DFT results

Formula	Space group	Method	Remark	Result
LuSi	#63	r2SCAN+D3	-	volume of the conventional unit cell (Z = 4) 156.2 Å³
ZnAs2	P21/c	r2SCAN	-	volume of the conventional unit cell 558.5 Å³; number of formula units Z 8; volume per atom 23.27 Å³
InGaAlSb3	Imm2	PET-OMAD-S (machine-learned potential)	-	volume of the conventional unit cell 367.9 Å³; number of formula units Z 2
Ti2Al3SbSiO13	#143	r2SCAN	-	volume of the conventional unit cell 225.4 Å³; number of atoms in the cell 20
Ru	-	AM05	-	volume of the conventional unit cell (2 atoms) 26.27 Å³
HfMgO3	#148	AM05	-	volume of the conventional unit cell (hexagonal axes, 30 atoms) 341.7 Å³
NdAu2Si2	I4/mmm	rSCAN	not the ground state	volume of the conventional unit cell 190.6 Å³; number of formula units Z 2
SiSe2	#164	PBE+D3(BJ)	-	volume of the conventional unit cell (3 atoms) 62.80 Å³
CdZnAl3InO8	Cm	r2SCAN	-	volume of the conventional unit cell 304.1 Å³; number of formula units Z 2; volume per atom 10.86 Å³
ScSrBa2	#99	PET-MAD-S 1.6 (machine-learned potential)	-	volume of the conventional unit cell (Z = 1) 191.3 Å³; volume per atom 47.83 Å³
PdRuGe	#129	r2SCAN	-	volume of the conventional unit cell 91.91 Å³; number of atoms in the cell 6; volume per atom 15.32 Å³
Y6MgZn3Ga2	Cm	PBEsol	-	volume of the conventional unit cell 539.6 Å³; number of formula units Z 2
Sn2LaNaO6	#123	MACE-MPA-0 (machine-learned potential)	-	volume of the conventional unit cell 135.9 Å³; number of atoms in the cell 10; volume per atom 13.59 Å³
GaAl3P3Sb	P3m1	MACE-MPA-0 (machine-learned potential)	-	volume of the conventional unit cell 182.7 Å³; number of formula units Z 1
Zr2GeTe	P63/mmc	r2SCAN+rVV10	-	volume of the conventional unit cell (8 atoms) 187.1 Å³; volume per atom 23.39 Å³
AlPtMo3Nb3	#25	PBEsol	-	volume of the conventional unit cell 127.6 Å³; number of atoms in the cell 8
PdPtSi	#12	SevenNet-l3i5 (machine-learned potential)	doubtful	volume of the conventional unit cell 189.0 Å³; number of formula units Z 4; volume per atom 15.75 Å³
Bi3In4Sb	#215	PET-OMAD-S (machine-learned potential)	-	volume of the conventional unit cell (8 atoms) 296.5 Å³
W12PdY11O48	#6	r2SCAN+U	-	volume of the conventional unit cell 937.4 Å³; number of atoms in the cell 72
Al2NiCo5	#139	HSE06	-	volume of the conventional unit cell 189.5 Å³; number of atoms in the cell 16
zinc blende GeC	-	GFN1-xTB (tight binding)	-	volume of the conventional unit cell 99.36 Å³; number of formula units Z 4
PtPbF6	#166	PBEsol	-	volume of the conventional unit cell (hexagonal axes) 324.7 Å³; number of atoms in the cell 24
Cu2MoTi	#99	SevenNet-0 (machine-learned potential)	doubtful: it relaxed to a cell whose proportions differ from the given one's by over 8%	volume of the conventional unit cell 55.62 Å³; number of atoms in the cell 4
Ti3ZrO8	#71	r2SCAN	-	volume of the conventional unit cell 265.2 Å³; number of formula units Z 2